First-principles data

According to PET-MAD-S 1.6 (machine-learned potential), Ga4NAsPSb in C2 has a unit cell volume of 317.0 Å³ and a number of atoms in the cell of 16.

At the r²SCAN+rVV10 level, Ag$_2$MgGeS$_4$ in I-4 shows a unit cell volume (16 atoms) of 352.8 Å³.

According to r²SCAN+rVV10, BaSr$_2$CaS$_4$ in P2/m has a unit cell volume of 220.6 Å³ and a number of formula units Z of 1.

At the r²SCAN+rVV10 level, KBa$_3$AgHgBi$_2$ in Pmm2 shows a unit cell volume (Z = 1) of 290.8 Å³ and a volume per atom of 36.35 Å³.

At the HSE06 hybrid DFT level, Ni5Li2Sn in I4/mmm shows a unit cell volume (16 atoms) of 187.0 Å³ and a volume per atom of 11.69 Å³.

According to Stillinger-Weber (force field), Cd4ZnSeTe4 in R3m has a unit cell volume (hexagonal axes) of 944.2 Å³, a number of formula units Z of 3 and a volume per atom of 31.47 Å³.

At the GGA-PBEsol level, B2 AlNi in Pm-3m shows a unit cell volume of 23.45 Å³ and a number of formula units Z of 1.

According to r²SCAN+rVV10, SbTe in P-3m1 has a unit cell volume (12 atoms) of 388.8 Å³ and a volume per atom of 32.40 Å³.

According to r²SCAN+rVV10, NaLaAu$_2$Sb$_2$ in P-6m2 has a unit cell volume (6 atoms) of 160.4 Å³.

At the r2SCAN meta-GGA level, LaMg$_4$In$_{15}$ in P4/mmm shows a unit cell volume of 496.8 Å³ and a number of formula units Z of 1.

According to SevenNet-0 (machine-learned potential), LaRh$_6$Ge$_4$ in P-6m2 has a unit cell volume of 178.0 Å³ and a number of atoms in the cell of 11.

According to MACE-MPA-0 (machine-learned potential), Y3NiZn2Al3 in P-62m has a unit cell volume (Z = 1) of 178.8 Å³.